trigonal La2Au6Zn (space group P-3m1) / r2SCAN meta-GGA / average atomic basin volume of lanthanum from Bader analysis 20.7 Å^3 / average atomic basin volume of gold from Bader analysis 23.5 Å^3 / average atomic basin volume of zinc from Bader analysis 12.7 Å^3
K2NiF4-type K2ZnF4 / r2SCAN meta-GGA / static k value 7.2
NaLi4ReO6 (space group C2/m) / r2SCAN meta-GGA / effective mass of electrons at an angle of 8° to the normal of the (100) plane 1.9 m₀ / electron effective mass along [010] 2.1 m₀ / electron effective mass along a direction 8° from [001] 5.0 m₀
NaIF4 (space group I4/mcm) / r2SCAN meta-GGA / electron effective mass 1.30 m₀